PBEsol on HSE06 bands+SOC run on ordered Mg₀.₅Zn₀.₅O (R3m, #160), -0.75% biaxial strain in the (0001) plane finished: electron mobility at 300 K (mean over directions) = 189.6 cm²/(V s), electron mobility at 300 K (in the strained plane, on average) = 184.8 cm²/(V s), electron mobility at 300 K (normal to the strained plane) = 199.2 cm²/(V s)
r²SCAN run on BaO₈P₂Zn₂ (P2₁/c, #14) finished: formation energy = -2.5 eV per atom
r²SCAN run on B₄CdHf₃ (R3̄m, #166) finished: density = 11.20 g/cm³, cohesive energy = 6.43 eV/atom, states at Fermi level = 0.316 per eV per atom
r²SCAN run on LiBeB2C2 (P63/mmc) finished: net magnetic moment = 0.0 μB per atom